double perovskite Sr2LuRuO6
functional: r2SCAN
shear modulus of elasticity: 78.6 GPa
elastic modulus (E): 202 GPa
Poisson's ratio σ: 0.28
crystallographic density Dx: 6.81 g/cm3
hydrostatic bulk modulus: 156 GPa
universal anisotropic index: 0.21